First-principles data

Within PBEsol, RbHf3N4 (R3m) is found to have a net magnetic moment of 0.00 μB per formula unit.

Fe5Ta6W (Cmmm) was studied in r²SCAN, where its magnetic moment equals 4.44 μB/formula unit.

GaV2 (Pnma) was studied in r²SCAN, where its net magnetic moment equals 0.1 μB per formula unit.

SiTaV (P-62m) was studied in LDA, where its total magnetic moment equals 0.17 μB/formula unit.